With PBE0, we obtain for germanium substituting for zirconium paired with magnesium substituting for zirconium in monoclinic ZrO2 (P21/c) a binding energy Eb (energy cost of separating the pair) for Ge_Zr^0 + Mg_Zr^2- → (Ge_Zr-Mg_Zr)^2- of 0.23 eV and a binding energy Eb (energy cost of separating the pair) for Ge_Zr^2- + Mg_Zr^2- → (Ge_Zr-Mg_Zr)^4- of -0.37 eV.